When ScIn2AlN4 (scandium indium aluminum nitride) (P2/m, #10) is calculated with r2SCAN, the minimum optical phonon frequency ω_min at the Γ point (imaginary modes negative) is 125.4 1/cm, the average linear CTE at 300 K is 10.36 10⁻⁶/K, the heat-capacity-weighted average of the mode Grüneisen parameters at 300 K is 2.242, the constant-pressure heat capacity at 300 K is 160.96 J/(mol K) and the S_298.15 is 153.28 J/(mol K).

When Au3In2 with Sb on 2 of 8 In sites is calculated with r2SCAN, the relative formation volume is 1.10 %, the enthalpy of formation from the elements is -0.139 eV/atom and the reaction energy for formation from competing phases is 0.035 eV/atom.

When MoO2F (P3121, #152) is calculated with r²SCAN+rVV10, harmonic, the ratio of upper to lower edge energy of the lowest-energy phonon gap with the r2SCAN meta-GGA (taken as 1 if gapless) is 1.29, the phonon zero-point energy computed with the r2SCAN functional is 68.2 meV/atom and the S_vib(298 K, r2SCAN) is 73.6 J/(mol K).

We ran PBEsol on intermetallic IrCuAl6 (P4/mmm, #123) and found that its minimum optical phonon frequency ω_min at the Γ point (imaginary modes negative) is 82.84 1/cm, its average linear CTE at 300 K is 16.64 10⁻⁶/K, its heat-capacity-weighted average of the mode Grüneisen parameters at 300 K is 2.506, its constant-pressure heat capacity at 300 K is 189.04 J/(mol K) and its S_298.15 is 233.12 J/(mol K).

We ran PBEsol+DMFT on intermetallic RuPd2Al3 (P4/mmm, #123) and found that its Sommerfeld coefficient γ is 4.254 mJ/(mol K²).

When Mo3B2 (molybdenum boride) (P4/mbm, #127) is calculated with r2SCAN, the vibrational entropy at 50 K is 3.5 J/(mol K), the vibrational entropy at 100 K is 21.0 J/(mol K), the vibrational entropy at 200 K is 63.0 J/(mol K), the vibrational entropy at 298 K is 99.0 J/(mol K), the vibrational entropy at 600 K is 175.5 J/(mol K) and the vibrational entropy at 1000 K is 236.5 J/(mol K).

When Nb3Fe4Ge4 (niobium iron germanide) (Immm, #71) is calculated with r2SCAN, the energy above the convex hull is 123 meV/atom, the atomization energy per atom is 5.05 eV atom⁻¹, the density of states at the Fermi energy is 0.47 per eV per atom, the bare electronic specific heat coefficient γ is 12.2 mJ/(mol K²) and the D_calc is 8.12 g/cm^3.

We ran PBEsol+DMFT on CoS (cobalt sulfide) (P42/mmc, #131) and found that its Sommerfeld coefficient γ is 9.306 mJ/(mol K²).

When TiNbSn2As2 (titanium niobium tin arsenide) (P4mm, #99) is calculated with PBEsol+DMFT, the Sommerfeld coefficient γ is 4.182 mJ/(mol K²).

We ran PBEsol on CsCl-type CsI (external pressure of 1 GPa) and found that its average linear CTE at 300 K is 34.56 10⁻⁶/K, its heat-capacity-weighted average of the mode Grüneisen parameters at 300 K is 1.932, its constant-pressure heat capacity at 300 K is 52.52 J/(mol K) and its S_298.15 is 116.32 J/(mol K). Measurements on CsI (CsCl structure, Pm-3m) at ambient pressure find a Grüneisen parameter of 2 (298 K, thermal expansion data). Measurements on CsI (Pm-3m) at ambient pressure find a heat capacity of 51.87 J/(mol K) (298 K) and a standard entropy of 29.41 cal/(mol K) (298 K). Measurements on CsI (cubic, Pm-3m) at ambient pressure find a linear thermal expansion coefficient of 50 10⁻⁶/K (single crystal).

We ran r2SCAN on LaRh2GaP (lanthanum rhodium gallium phosphide) (P4/nmm, #129) and found that its energy above the convex hull is 51 meV/atom, its atomization energy per atom is 5.29 eV atom⁻¹, its density of states at the Fermi energy is 0.68 per eV per atom, its bare electronic specific heat coefficient γ is 8.05 mJ/(mol K²) and its D_calc is 8.40 g/cm^3.

When intermetallic YNiAl4 (Cmcm, #63) is calculated with r2SCAN, the energy above the convex hull is 0.0 meV/atom, the atomization energy per atom is 4.44 eV atom⁻¹, the density of states at the Fermi energy is 0.32 per eV per atom, the bare electronic specific heat coefficient γ is 4.56 mJ/(mol K²) and the D_calc is 4.15 g/cm^3.

We ran PET-MAD, harmonic, on a structure that the potential relaxed and DFT didn't on BaSrZrO4 (barium strontium zirconium oxide) (P-421m, #113) and found that its upper-to-lower edge frequency ratio of the lowest phonon band gap (machine-learning potential, 1 if no gap) is 1.05, its zero-point energy from a machine-learned potential is 48.9 meV/atom and its harmonic lattice entropy at 298 K from ML force field phonons is 184.8 J/(mol K).

We ran r2SCAN on ZnMnS2 (P3m1) and found that its isochoric heat capacity C_V at T = 50 K is 24.8 J/(mol K), its isochoric heat capacity C_V at T = 100 K is 52.4 J/(mol K), its isochoric heat capacity C_V at T = 200 K is 81.2 J/(mol K), its isochoric heat capacity C_V at T = 298 K is 90.4 J/(mol K), its isochoric heat capacity C_V at T = 600 K is 97.2 J/(mol K) and its isochoric heat capacity C_V at T = 1000 K is 98.8 J/(mol K).

We ran r2SCAN on intermetallic Sr2Zn3Al5 (P-4m2, #115) and found that its energy above the convex hull is 42 meV/atom, its atomization energy per atom is 2.88 eV atom⁻¹, its density of states at the Fermi energy is 0.33 per eV per atom, its bare electronic specific heat coefficient γ is 7.8 mJ/(mol K²) and its D_calc is 4.00 g/cm^3.

When intermetallic Sr3Bi2 (R-3, #148) is calculated with r²SCAN+rVV10, the vibrational entropy at 50 K is 51.5 J/(mol K), the vibrational entropy at 100 K is 117.5 J/(mol K), the vibrational entropy at 200 K is 198.0 J/(mol K), the vibrational entropy at 298 K is 246.5 J/(mol K), the vibrational entropy at 600 K is 333.0 J/(mol K) and the vibrational entropy at 1000 K is 396.5 J/(mol K).